r2SCAN+D3(BJ) predicts that monoclinic Mo₂WSe₆ (space group Cm) has a conventional cell volume (Z = 2) of 369.0 Å³.
GGA-PBEsol gives kesterite SnZnCu₂Se₄ a unit-cell volume (16 atoms) of 363.4 Å³.
MACE-MPA-0 (machine-learned potential) gives tetragonal InCu₂Co (space group P4/mmm) a cell volume V (4 atoms) of 55.48 Å³.
HSE predicts that tetragonal NbAuBa₂O₆ (space group I4/m) has a cell volume of 293.2 Å³ and a number of atoms in the cell of 20.
GGA-PBEsol predicts that tetragonal Cs₂TeCl₄I₂ (space group I4/mmm) has a unit cell volume (18 atoms) of 644.2 Å³ and a volume per atom of 35.79 Å³.
DFT-LDA gives chalcopyrite MgSiN₂ a volume of the unit cell of 167.1 Å³, a number of atoms in the cell of 16 and a volume per atom of 10.44 Å³.
r²SCAN predicts that hexagonal BiAgNa₅As (space group P6̄m2) has a unit-cell volume (8 atoms) of 206.2 Å³.
PBE+D3 gives monoclinic Cd₃ZnMg₂O₆ (space group Cm) a unit cell volume of 343.2 Å³ and a number of formula units Z of 2.